{"formula": "Zr2RuZn", "sg": "P4/mmm, tetragonal", "case": "Ir_{Ru}, 1-in-8 replacement", "xc": "PET-OMat-S (machine-learned potential)", "substitution energy [eV]": -0.53}
{"formula": "NdPd3S4", "sg": "Pm-3n, cubic", "xc": "r2SCAN", "remark": "metallic, and in good metals electrons carry most of the heat", "bulk over shear modulus": 3.30, "longitudinal sound speed [km/s]": 4.95, "transverse sound speed [km/s]": 2.30, "mean sound speed [km/s]": 2.59, "Debye temperature [K]": 288, "minimum lattice thermal conductivity [W/(m K)]": 0.74}
{"formula": "WRuSi", "sg": "Pnma, orthorhombic", "xc": "r2SCAN", "formation energy [eV per atom]": -0.30}
{"formula": "BaAuCuZn", "sg": "R3m, rhombohedral", "xc": "r²SCAN+SOC", "volume [Å³ per atom]": 24.0}
{"formula": "NS2O", "sg": "P-1, triclinic", "xc": "r²SCAN+D3(BJ)", "lowest optical phonon at the zone centre (negative if imaginary) [cm⁻¹]": 36.88}
{"formula": "Y2Ni2Te", "sg": "P-6m2, hexagonal", "case": "(0001)-plane biaxial strain: +2%", "xc": "HSE06", "lowest optical phonon at the zone centre (negative if imaginary) [cm⁻¹]": 70.95}
{"formula": "HfCu2P2", "sg": "P-3m1, trigonal", "xc": "r2SCAN", "states at the Fermi level [per eV per atom]": 0.10}
{"formula": "BaCu3Zn2", "sg": "P6/mmm", "xc": "r2SCAN", "plasma frequency [eV]": 5.81, "rms Fermi velocity [×10⁵ m/s]": 7.33, "resistivity times mean free path [×10⁻¹⁶ Ω m²]": 11.6, "lowest plasma frequency [eV]": 4.67, "highest plasma frequency [eV]": 7.59, "resistivity times mean free path along best axis [×10⁻¹⁶ Ω m²]": 7.25}
{"formula": "Heusler Co2NbAl", "sg": "Fm-3m", "xc": "r2SCAN", "shear modulus [GPa]": 111, "Young's modulus [GPa]": 281, "Poisson ratio": 0.27, "density [g/cm³]": 7.55, "hydrostatic bulk modulus [GPa]": 201, "universal anisotropy index": 0.29}
{"formula": "Sc3MnGa2", "sg": "Cmmm", "xc": "r2SCAN", "permittivity at 633 nm (ε1)": 3.3, "permittivity at 633 nm (ε2)": 18}
{"formula": "LaZn2", "sg": "P63/mmc, hexagonal", "xc": "r2SCAN", "states at the Fermi level per eV per atom of its element (La 5d)": 0.76, "states at the Fermi level per eV per atom of its element (La 4f)": 0.12, "states at the Fermi level per eV per atom of its element (Zn 3d)": 0.009}
{"formula": "SrRh2Zn", "case": "(11-20)-oriented slab, thickness: approx. 11 Å, indexing: ordered cell, substitution: Ir for outermost Rh", "xc": "r2SCAN", "work function [eV]": 3.81}
{"formula": "Co2Cu5", "sg": "I4/mmm, tetragonal", "xc": "r2SCAN", "net magnetic moment [μB per atom]": 0.52}
{"formula": "Tm (0001)/SrS (100)", "xc": "r²SCAN+rVV10 with HSE06 band edges", "remark": "this method failed a lab check: a barrier's change between two metals on one substrate; 4f levels left out", "electron barrier [eV]": 0.356, "hole barrier [eV]": 3.06}
{"formula": "LuWO4", "sg": "P2/c, monoclinic", "case": "(010)-plane biaxial strain: +0.8%", "xc": "r2SCAN", "theoretical band gap [eV]": 0.00}
{"formula": "AlB2-type LuB2", "xc": "PBE", "formation energy [eV per atom]": -0.69}
{"formula": "Fe23O25", "sg": "P-1, triclinic", "xc": "r²SCAN+U shifted to the HSE06 gap", "refractive index at 589 nm (at 10° from c)": 2.22, "refractive index at 589 nm (at 35° from a)": 2.31, "refractive index at 589 nm (at 43° from b)": 2.59}
{"formula": "PbZrxSn1−xO3 (x = 0.25)/LaScO3 heterojunction, pseudomorphic on SrSnO3(001)", "xc": "a dielectric-dependent hybrid with spin–orbit coupling", "hole barrier from the first layer into the second [eV]": 0.436, "theoretical first layer's gap [eV]": 3.414, "theoretical second layer's gap [eV]": 6.173}
{"formula": "Tb2Au5F21", "sg": "P-1, triclinic", "xc": "r2SCAN", "hole mass (at 14° from [01−1]) [m_e]": 24, "hole mass (at 13° from a) [m_e]": 35}
{"formula": "CaPt2Si", "sg": "P6222, hexagonal", "xc": "r2SCAN", "absorption of a small sphere in water (400 to 700 nm) [μm²/μm³]": 17, "absorption of a small sphere in water (700 to 1350 nm) [μm²/μm³]": 7.0}
{"formula": "TiPdSi", "sg": "Pnma", "case": "neutral Si vacancy, Si-rich", "xc": "r2SCAN", "formation energy [eV]": 3.21}
{"formula": "Ba3Si2N4", "sg": "Imma, orthorhombic", "xc": "r2SCAN", "unscreened plasma energy of free electrons [eV]": 1.99, "least unscreened plasma energy over polarisations [eV]": 0.69, "lowest plasmon [eV]": 1.68, "width of clear window above plasmon [eV]": 0.00, "sunlight absorbed by an opaque piece [%]": 72, "daylight through a 10 nm film [%]": 82}
{"formula": "FeRh3Zn2", "sg": "P4/mmm, tetragonal", "xc": "r2SCAN", "remark": "metallic, and in good metals electrons carry most of the heat", "bulk over shear modulus": 2.20, "longitudinal sound speed [km/s]": 5.63, "transverse sound speed [km/s]": 2.99, "mean sound speed [km/s]": 3.34, "Debye temperature [K]": 420, "minimum lattice thermal conductivity [W/(m K)]": 1.1}
{"formula": "La15Ge9O", "sg": "P63mc", "xc": "r2SCAN", "mean Bader basin volume (La) [Å³]": 26.5, "mean Bader basin volume (Ge) [Å³]": 35.0, "mean Bader basin volume (O) [Å³]": 13.9}
{"formula": "MoRh", "sg": "P4/mmm, tetragonal", "xc": "r2SCAN", "bulk modulus [GPa]": 291}
{"formula": "Rb2U2HfTe6", "sg": "C2/m, monoclinic", "xc": "r²SCAN+rVV10", "sizes of spin moments (with spin-orbit coupling, U) [μB]": 2.56, "sizes of spin moments (with spin-orbit coupling, Hf) [μB]": 0.16, "net spin moment (with spin-orbit coupling) [μB per formula unit]": 5.78}
{"formula": "SnPbS2", "sg": "Pm", "xc": "rev-vdW-DF2", "remark": "doubtful: it includes the strain energy of another functional's geometry", "formation energy [eV per atom]": -0.63}
{"formula": "ordered CdTe0.75Se0.25", "sg": "Pmm2, orthorhombic", "xc": "r²SCAN+rVV10", "bulk modulus [GPa]": 45}
{"formula": "NaNbO3", "sg": "R3c, rhombohedral", "xc": "r2SCAN", "elastic constant (C11) [GPa]": 220, "elastic constant (C12) [GPa]": 78.9, "elastic constant (C13) [GPa]": 69.3, "elastic constant (C33) [GPa]": 200, "elastic constant (C44) [GPa]": 41.1, "elastic constant (C14) [GPa]": 21.9}
{"formula": "Ba3Nb2VO9", "sg": "P-3m1, trigonal", "xc": "r²SCAN+U", "elastic constant (C11) [GPa]": 274, "elastic constant (C12) [GPa]": 83.2, "elastic constant (C13) [GPa]": 81.8, "elastic constant (C33) [GPa]": 275, "elastic constant (C44) [GPa]": 95.7, "elastic constant (C14) [GPa]": -1.2}
{"formula": "Pb7SnSe8", "sg": "P-1, triclinic", "case": "Sn_{Se}^× (site 4 of 4), 32-atom supercell", "xc": "HSE06", "theoretical gap between filled and empty levels [eV]": 0.000}
{"formula": "Mg4Pt2Au", "sg": "R-3m, rhombohedral", "xc": "r2SCAN", "mean Bader charge (Mg) [e]": 1.58, "mean Bader charge (Pt) [e]": -2.51, "mean Bader charge (Au) [e]": -1.31}